Computed values

LDA gives Sn$_2$TeS (P4/mmm) a cell volume of 108.3 Å³, a number of atoms in the cell of 4 and a volume per atom of 27.07 Å³.

MS2 predicts that cubic antiperovskite Ca$_3$GeO has a cell volume of 105.2 Å³ and a number of atoms in the cell of 5.

PBEsol gives Ti2Pt2GeSi (R3m) a cell volume (hexagonal axes) of 609.9 Å³ and a number of formula units Z of 6.

PBEsol, at 300 K with vibrations, on the crystal relaxed again in that predicts that KI (Fm-3m) has a cell volume (Z = 4) of 357.8 Å³.

HSE06 predicts that Hf$_4$Pt$_2$NiPdGe$_4$ (Cm) has a cell volume (24 atoms) of 439.7 Å³.

PBE predicts that Al$_3$As$_2$Sb (I-4m2) has a cell volume of 312.0 Å³ and a number of atoms in the cell of 12.

r2SCAN gives BiCrS$_3$ (Pnma) a cell volume (Z = 4) of 421.6 Å³.

PBE gives La$_4$Pt$_3$ (I-43d) a cell volume (Z = 4) of 773.6 Å³.

PET-OMAD-S (machine-learned potential) gives Ga3AlAs4 (Pm) a cell volume of 182.2 Å³ and a number of formula units Z of 1.

r²SCAN+rVV10 predicts that Bi$_3$Te (P-3m1) has a cell volume (12 atoms) of 409.8 Å³.

r²SCAN+rVV10 gives CrZr$_6$I$_{12}$ (R-3) a cell volume (hexagonal axes, 57 atoms) of 1937 Å³.

PBEsol predicts that Ba$_2$MnSO$_6$ (P4/mmm) (remark: not the ground state) has a cell volume (Z = 1) of 119.9 Å³ and a volume per atom of 11.99 Å³.

LDA predicts that CoNi$_3$ (P-6m2) has a cell volume of 40.19 Å³, a number of atoms in the cell of 4 and a volume per atom of 10.05 Å³.

r2SCAN gives MoAl$_3$ (Immm) a cell volume (Z = 2) of 119.8 Å³ and a volume per atom of 14.97 Å³.

r2SCAN gives CsAsO2 (P-4) a cell volume (16 atoms) of 378.1 Å³.

r²SCAN+D3(BJ) predicts that HfZrPt2S8 (P2/m) has a cell volume (12 atoms) of 246.3 Å³ and a volume per atom of 20.52 Å³.

r2SCAN predicts that HfZrSi3 (Cc) has a cell volume (Z = 4) of 324.6 Å³.

r2SCAN gives ZrW$_7$ (Im-3m) a cell volume of 262.4 Å³, a number of atoms in the cell of 16 and a volume per atom of 16.40 Å³.

SevenNet-0 (machine-learned potential) gives YSiGeTaO8 (I-4m2) a cell volume (Z = 2) of 284.1 Å³.

MACE-MPA-0 (machine-learned potential) predicts that TiTa$_2$Al$_2$ (P4/mbm) has a cell volume (10 atoms) of 169.0 Å³.

r²SCAN+D3(BJ) gives Ca$_2$SeF$_2$ (I4/mmm) a cell volume of 171.8 Å³ and a number of formula units Z of 2.

r2SCAN predicts that Cu$_{11}$In$_9$ (P2/m) has a cell volume (Z = 1) of 332.4 Å³.

r²SCANh gives InP (Cmc2$_1$) a cell volume of 204.6 Å³ and a number of atoms in the cell of 8.

r2SCAN gives Sr2Al3Ge (Pmm2) a cell volume of 161.6 Å³ and a number of atoms in the cell of 6.

PET-OMAD-S (machine-learned potential) gives Zn$_2$Sn$_2$S$_3$Se (R3m) a cell volume (hexagonal axes) of 521.1 Å³, a number of formula units Z of 3 and a volume per atom of 21.71 Å³.

SCAN+rVV10 predicts that VSnS$_3$Se (P3m1) has a cell volume of 128.7 Å³ and a number of formula units Z of 1.

optB86b-vdW predicts that CoPtGe (F-43m) has a cell volume (12 atoms) of 178.3 Å³.

vdW-DF-cx predicts that Sr$_2$PH (P3m1) has a cell volume of 115.5 Å³, a number of atoms in the cell of 4 and a volume per atom of 28.88 Å³.

MS-B86bl gives Sr2CoPO6 (Fm-3m) a cell volume of 437.2 Å³, a number of formula units Z of 4 and a volume per atom of 10.93 Å³.

PBEsol gives alpha-Sn a cell volume (8 atoms) of 279.4 Å³.

r2SCAN predicts that CaCo$_4$Ge$_6$ (I-42m) has a cell volume of 330.4 Å³ and a number of formula units Z of 2.

r2SCAN predicts that MgZn$_7$O$_8$ (Amm2) has a cell volume of 377.5 Å³, a number of atoms in the cell of 32 and a volume per atom of 11.80 Å³.